Simulation summary

Bi2EuNa3S6 [C2/m, no. 12] / PET-OMat-S (machine-learned potential) / volume per atom: 24.4 Å³/atom
AlPd4Sn [Pnma, no. 62] / r2SCAN meta-GGA / DOS at EF: 0.33 per eV per atom